DFT results

LAK predicts that Ti2Ir3CuSi4 (space group P-4m2, No. 115) has a density of states N(E) averaged over approximately EF ± 0.2 eV of 0.609 states/eV per atom.